First-principles data

Fe3Al [Fm-3m], u: 2.5, j: 0.82, double counting: fixed, bands: r2scan, kelvin: 600
functional: r²SCAN+DMFT at 600 K with U = 2.5 eV, J = 0.82 eV and a fixed double counting, paramagnetic, with an assumed rate for phonons
DMFT-calculated dc resistivity in the PM phase at 600 K: 193 μΩ·cm
paramagnetic-state thermoelectric power at 600 K from dynamical mean-field theory: -34.6 μV/K